Crystal, Symmetry, System, Functional, Remark, Calculated band-gap energy [eV], experiment
PbSnS2, Amm2, "(001) biaxial strain, ε = +1%", RS-DDH, -, 1.1, unstrained PbSnS2 (Pnma): optical gap 1.05 eV
Na3Pr(BO3)2, P21/c, -, hybrid DFT (HSE06), 4f levels left out, 5.6, -
C13H15Cl2NO3Ru, P-1, -, hybrid DFT (HSE06), -, 3.9, -
MgAgInSi, Cm, -, DFT (LDA), -, 0.0, -